[r2SCAN+U] Rb3UCl7 (Cm): average atomic basin volume of rubidium from Bader analysis = 28.8 Å³, average atomic basin volume of uranium from Bader analysis = 18.8 Å³, average atomic basin volume of chlorine from Bader analysis = 34.6 Å³
[r2SCAN+rVV10] Pt2TeS6 (P-31m): density of electronic states at εF = 0.074 per eV per atom
[r2SCAN] Sc4PdGa12 (#229): density of electronic states at εF = 0.21 per eV per atom
[LDA] Ca2AuAl7 (P4mm): E_form = -0.4 eV/atom
[r2SCAN with HSE06 band edges] SrBe3O4 (#190), lithium substituting for beryllium (Li(Be)), Wyckoff position 4f (1/3, 2/3, 0.57) (remark: further charges may be stable): ZPL (e⁻ capture at q = 0) = 4.18 eV, lattice reorganization energy λ (e⁻ capture, initial q = 0) = 1.45 eV, average phonon energy ⟨ħω⟩ for electron trapping at a defect of charge 0 = 72 meV, Huang–Rhys factor (lower bound) for electron capture in the 0 charge state = 20.2, classical barrier for electron capture by multiphonon emission at a center of charge 0 = 1.29 eV, PL peak position for radiative electron capture by the 0 charge state = 2.74 eV
[r2SCAN] Sc3NiB7 (Cmcm): absorption cross section per unit volume of a small sphere in water from 400 to 700 nm = 15 μm²/μm³, absorption cross section per unit volume of a small sphere in water from 700 to 1350 nm = 8.5 μm²/μm³
[r2SCAN] Pu2RuPt3Si4 (#115), 99Ru Mössbauer parameters: Ru Mössbauer shift δ (w.r.t. Ru metal) = -0.38 mm/s, ruthenium nuclear quadrupole coupling e²Qq = -0.34 mm/s, Vzz(Ru) = -4.42 ×10²¹ V/m², quadrupole asymmetry parameter for ruthenium = 0.13
[r2SCAN+rVV10] K2Na(CO3)(HCO3)·2H2O (Pnma): elastic stiffness C44 = 7.3 GPa, elastic stiffness C55 = 13.4 GPa, elastic stiffness C66 = 5.0 GPa
[r2SCAN] YB12 (#225): bulk modulus B = 223 GPa
[r2SCAN+rVV10] Pnnm OsAs2(010) grown on Fd-3m Si(110), coincidence cell 3: ideal work of separation (W_sep) = 2.60 J/m², minimum atom–atom distance between film and substrate = 2.37 Å, interface dipole barrier = -0.335 eV
[r2SCAN+rVV10] C6H10Ba2O12S2 (#11): a-axis electron effective mass = 1.8 m0, electron effective mass me* along the b direction = 34 m0
[r2SCAN+rVV10] P-62m TaN(11-20) on P42/mnm MgF2(100): minimum atom–atom distance between film and substrate = 2.05 Å
[r2SCAN+rVV10] Te2Br (#8): average atomic basin volume of tellurium from Bader analysis = 33.4 Å³, average atomic basin volume of bromine from Bader analysis = 34.8 Å³
[r2SCAN] Sc3Ru3Ge2Si (#189): plasma energy = 2.69 eV, root-mean-square Fermi velocity = 4.19 ×10⁵ m/s, resistivity–mean free path product (ρλ) = 31.5 ×10⁻¹⁶ Ω m², minimum plasma frequency = 0.70 eV, maximum Drude plasma frequency = 4.55 eV, figure of merit ρλ along the optimal transport axis = 11.1 ×10⁻¹⁶ Ω m²
[r2SCAN+rVV10] Ba4InBi4 (#137): density of electronic states at εF = 0.53 per eV per atom
[r2SCAN] SrPd(PO4)2 (C2/c): elastic stiffness C44 = 59.2 GPa, elastic stiffness C55 = 36.9 GPa, elastic stiffness C66 = 52.4 GPa, elastic stiffness C15 = 13.5 GPa, elastic stiffness C25 = 11.6 GPa, elastic stiffness C35 = 11.7 GPa
[r2SCAN+rVV10] SnBSe3 (#1): E_above_hull = 121 meV/atom, cohesive energy = 3.81 eV/atom, calculated density = 4.93 g/cm3, formation enthalpy with spin-orbit coupling = -0.235 eV/atom
[r2SCAN] NbMnRu2 (#123): occupation n_4d per Nb atom = 4.0, occupied Nb 4d band center relative to the Fermi level = -3.24 eV, occupation n_3d per Mn atom = 5.5, occupied Mn 3d band center relative to the Fermi level = -2.86 eV, occupation n_4d per Ru atom = 7.4, occupied Ru 4d band center relative to the Fermi level = -2.70 eV
[r2SCAN] Au5Zn2 (C2/c): interband ε2 averaged over 800–2500 nm = 53
[r2SCAN with spin–orbit coupling] Lu3NbO7 (#2), mobile electrons: Seebeck coefficient S at T = 300 K and doping concentration 1e+18 cm⁻³ = -655 μV/K, Seebeck coefficient S at T = 300 K and doping concentration 1e+19 cm⁻³ = -457 μV/K, Seebeck coefficient S at T = 300 K and doping concentration 1e+20 cm⁻³ = -260 μV/K, Seebeck coefficient S at T = 300 K and doping concentration 1e+21 cm⁻³ = -81 μV/K
[r2SCAN+rVV10] Fm-3m ErSb(100) on Pmmn Ag3Sn(001): ideal work of separation (W_sep) = 1.05 J/m², minimum atom–atom distance between film and substrate = 2.95 Å, V_CPD = -0.29 eV
[Meep, on r2SCAN] Fe2TiGa (Fm-3m): wire-grid polarisation extinction ratio for 365 nm light = 33.1 dB, WGP transmission T (λ = 365 nm) = 66 %
[r2SCAN] Ru2O2F3 (#15): Bader partial charge averaged over Ru sites = 1.81 e, Bader partial charge averaged over O sites = -0.86 e, Bader partial charge averaged over F sites = -0.63 e
[r2SCAN+U] MgNi2O3 (#164), absolute temperature 300 K: cubic force at classical thermal amplitudes (% of harmonic) = 17, 4ph percentage of the scattering rate of heat-carrying modes = 5, tunnelling contribution as a percentage of thermal conductivity = 2